DFT results

crystal, symmetry, system, functional, remark, result
monoclinic TiSbSe4, C2/m, -, r2SCAN+rVV10, -, states at the Fermi level 0.36 per eV per atom
ottemannite (Sn2S3), Pnma, "+1.5% uniaxial strain along [010], other dimensions held", PBEsol, without LO-TO splitting, highest zone-center phonon frequency 307 cm-1
orthorhombic Ca2Pt2Sn3, Cmcm, -, r2SCAN+rVV10, -, bulk modulus 85 GPa
orthorhombic HfIr2, Cmmm, -, MACE-MPA-0 (machine-learned potential), -, formation energy -0.8 eV/atom
Sn3Sb2Se, P21/c, -, r2SCAN+rVV10, -, states at the Fermi level per eV per atom of its element (Sn 5s) 0.15; states at the Fermi level per eV per atom of its element (Sn 5p) 0.25; states at the Fermi level per eV per atom of its element (Sb 5s) 0.035; states at the Fermi level per eV per atom of its element (Sb 5p) 0.50; states at the Fermi level per eV per atom of its element (Se 4p) 0.24
monoclinic La4SiBiSe2, P2/m, -, r2SCAN+rVV10, -, volume 31 Å³/atom
monoclinic YSc2GaN4, Pm, -, HSE06, -, theoretical band gap 2.8 eV
orthorhombic Ta2NbP, Cmcm, -, r²SCAN, -, states at the Fermi level 0.41 per eV per atom
triclinic Ta5Ni, P-1, -, PBEsol, -, density of states within about 0.4 eV of the Fermi level 0.892 states/eV per atom; highest zone-centre vibration of the computed cell 192.1 cm⁻¹
CaCuP2, Fmm2, -, r²SCAN, -, permittivity at 633 nm (ε1) -0.28; permittivity at 633 nm (ε2) 6.1
orthorhombic Eu2RhSbO7, Imma, -, r²SCAN, -, "electrons per atom (filled shells, Sb 5s) 0.7; band centre from the Fermi level (filled shells, Sb 5s) -9.49 eV; electrons per atom (filled shells, Sb 5p) 1.1; band centre from the Fermi level (filled shells, Sb 5p) -6.38 eV; electrons per atom (filled shells, O 2p) 4.9; band centre from the Fermi level (filled shells, O 2p) -4.01 eV"
tetragonal La2RuNi3Si4, P-4m2, "Si_Ni (q = 0) defect (4-fold site), 30-atom cell", BEEF-vdW, -, density of states within about 0.4 eV of the Fermi level 0.536 states/eV per atom
"fluorite-type PtIn2 (111)/bcc W (100), coincidence cell 4", -, -, r2SCAN+rVV10, -, work of separation 2.93 J/m²; shortest distance across 2.67 Å; contact potential -0.259 eV
hexagonal Ba2Mg2Sb2O, P63/mmc, -, r2SCAN+rVV10 and r2SCAN, -, electron Frohlich coupling 0.932; electron polaron binding 24 meV; electron polaron mass 0.38 m_e; hole Frohlich coupling 1.03; hole polaron binding 26 meV; hole polaron mass 0.62 m_e
fcc Al (110)/InSe (0001) [P63/mmc], -, -, r2SCAN+rVV10, this method failed a lab check: work of separation, work of separation 0.326 J/m²
Sr2Ni3IrGe4, P-4m2, -, r²SCAN, -, hydrostatic bulk modulus 97.7 GPa
Ca2Zn3Ga4Si, P-4m2, -, r²SCAN, -, plasma frequency 4.90 eV; rms Fermi velocity 9.30 ×10⁵ m/s; resistivity times mean free path 20.5 ×10⁻¹⁶ Ω m²; lowest plasma frequency 1.54 eV; highest plasma frequency 5.90 eV; resistivity times mean free path along best axis 14.4 ×10⁻¹⁶ Ω m²
monoclinic Mg2HfZrN4, P2/m, -, AM05, doubtful: it includes the strain energy of another functional's geometry, formation energy -1.6 eV/atom
rhombohedral Hf4Zr3Ti3Rh2, R-3m, 2 + 2 superlattice, r²SCAN, -, density of states within about 0.4 eV of the Fermi level 1.134 states/eV per atom
rhombohedral Mn3Fe5, R32, -, PET-OMat-S (machine-learned potential), without LO-TO splitting, highest zone-center phonon frequency 343 cm-1
MnIn, P4/mmm, -, PBEsol, -, elastic constant C12 40.48 GPa; elastic constant C13 71.49 GPa; elastic constant C33 130.7 GPa; elastic constant C44 69.91 GPa; largest spin moment on one atom 2.873 μB; Poisson's ratio (Hill average) 0.259
inverse spinel CoFe2O4, Imma, -, derived from the RPA on the spins' coupling (on r2SCAN+U's orbitals), -, lead of the best antiparallel order over parallel spins by the RPA 204 meV per magnetic atom
trigonal RbErMgBr6, P312, -, r2SCAN+rVV10, 4f levels left out, theoretical band gap 5.0 eV
hexagonal ScFeGe, P-62m, -, r²SCAN, -, states at the Fermi level 0.24 per eV per atom
Nb4InC2Se, P-6m2, -, r²SCAN, -, field gradient Vzz (Se) 9.42 ×10²¹ V/m²; field gradient's asymmetry (Se) 0.00
La2ScAg, P4mm, "(110) surface, 15.1 Å film", r²SCAN, -, work function 2.9 eV
LaNi3Sn2, P-62m, -, r²SCAN, -, colour CIELAB (L*) 75; colour CIELAB (a*) 1; colour CIELAB (b*) 5; colour CIELAB (C*) 5
Zr6MnS2, P-62m, -, r²SCAN, -, states at the Fermi level per eV per atom of its element (Zr 4d) 0.78; states at the Fermi level per eV per atom of its element (Mn 3d) 0.88; states at the Fermi level per eV per atom of its element (S 3p) 0.065
monoclinic Mn3FeB4, Pm, -, r²SCAN, -, mean distance from B to its 2 nearest neighbours 1.791 Å
monoclinic Pt2Cu3Au2, C2/m, -, r²SCAN, -, "electrons per atom (filled shells, Pt 5d) 9.2; band centre from the Fermi level (filled shells, Pt 5d) -2.91 eV; electrons per atom (filled shells, Cu 3d) 9.8; band centre from the Fermi level (filled shells, Cu 3d) -2.41 eV; electrons per atom (filled shells, Au 5d) 9.7; band centre from the Fermi level (filled shells, Au 5d) -4.76 eV"
Zr4NiP, P4/mcc, -, r²SCAN, -, "electrons per atom (filled shells, Zr 4d) 3.1; band centre from the Fermi level (filled shells, Zr 4d) -1.65 eV; electrons per atom (filled shells, Ni 3d) 8.8; band centre from the Fermi level (filled shells, Ni 3d) -2.33 eV; electrons per atom (filled shells, P 3p) 3.6; band centre from the Fermi level (filled shells, P 3p) -4.22 eV"
monoclinic Mg4SSe2Te, C2, -, PBEsol, -, volume 27 Å³/atom